- RbVWBr6 (P312, No. 149): r2SCAN+U+rVV10 (remark: the magnetic order is undecided) magnetic moment 6.00 μB/formula unit
- Cs2MnCl4 (I4/mmm, No. 139): LDA (remark: not the ground state) total magnetic moment per formula unit 5.00 μB
- Cs5U2F12 (C2/m): r2SCAN+U total spin moment 5.00 μB per formula unit
- YBC (Cmcm, No. 63): r2SCAN+rVV10 magnetic moment 0.00 μB per formula unit
- TiCoIrSn (F-43m, No. 216): r²SCAN total spin moment 2.0 μB per formula unit
- Ca4AsI5 (C2/m): HSE06 magnetic moment 0.00 μB/formula unit
- rhombohedral double perovskite Ba2BiSbO6: r²SCAN magnetic moment 0.00 μB/formula unit
- Ni3Pb2As2 (R-3m, No. 166): r²SCAN net moment 0.00 μB/formula unit
- MgV2O5 (Cmcm): r2SCAN+U total magnetic moment 0.00 μB per formula unit
- Mo3Si5 (P4/mmm, No. 123): r²SCAN magnetic moment 0.00 μB/formula unit
- Rb2RuTaO6 (Imma): r2SCAN+rVV10 net magnetic moment 0.00 μB per formula unit
- BeCO3 (R-3c, No. 167): HSE06 magnetic moment 0.00 μB/formula unit
- Hg2AlSBr2 (C2/m, No. 12): r2SCAN+rVV10 total magnetic moment 0.00 μB per formula unit
- Hg3AsSe4I (P31c): r2SCAN+D4 total spin moment 0.00 μB/formula unit
- Mn6CuZnN2 (P4/mmm): PBEsol (remark: another spin order may be lower) net magnetic moment 7.39 μB per formula unit
- Cr3Co (Pm-3n, No. 223): PBEsol+SOC total spin moment 1.35 μB per formula unit
- Be4SeS3 (I-42m): HSE06 magnetic moment per formula unit 0.00 μB
- LuSbTe (P4/nmm, No. 129): r2SCAN+rVV10 net moment 0.00 μB/formula unit
- Li2Se2O5 (C2, No. 5): r²SCAN total spin moment 0.00 μB/formula unit
- rock-salt RbBr (Fm-3m): r2SCAN+rVV10 magnetic moment 0.00 μB/formula unit
- Al2CTe (I-42d): HSE06+D3 magnetic moment per formula unit 0.00 μB
- Mn7Pd9 (I4/mmm, No. 139): r²SCAN total spin moment per formula unit 4.45 μB
- ArFeF4 (P21/c, No. 14): r2SCAN+rVV10 magnetic moment 0.00 μB/formula unit
- RuP3O9 (C2/c): r²SCAN net moment per formula unit 0.00 μB
- KFe2As2 (I4/mmm, No. 139): r²SCAN total spin moment per formula unit 0.00 μB
- NaPu(PO4)2 (C2/m): r2SCAN+U magnetic moment per formula unit 3.0 μB
- LaRhB (P213): r²SCAN total magnetic moment per formula unit 0.00 μB
- Ba2AsCl (R-3m): HSEsol net magnetic moment 0.00 μB/formula unit
- inverse Heusler Mn2CoGe: LDA (VWN) total spin moment 3.00 μB per formula unit
- Cu3FePdO8 (R3m, No. 160): r²SCAN magnetic moment per formula unit 1.00 μB
- BaGe2O4 (Pna21, No. 33): r²SCAN total spin moment 0.00 μB per formula unit
- CuPdO2 (P2/m, No. 10): r2SCAN+U magnetic moment per formula unit 0.00 μB